Simulation summary

r2SCAN+rVV10 predicts that Mg2HfN2 (R-3m, rhombohedral) has an atomic volume of 13.4 Å3/atom. DFT-PBEsol gives CuIn4Sb4S (R3m, rhombohedral) an atomic volume of 30.8 Å3/atom.